Calculated properties

| crystal | symmetry | theory | depth of the opposite-spin VBM below the overall VBM [eV] | energy separation between the spin-up and spin-down conduction band minima [eV] |
|---|---|---|---|---|
| cubic Rb₂NaCmBr₆ | No. 225 | r²SCAN+rVV10 | 0.16 | 0.86 |
| monoclinic CeYAc₂O₆ | No. 14 | r²SCAN+U | 3.12 | 0.03 |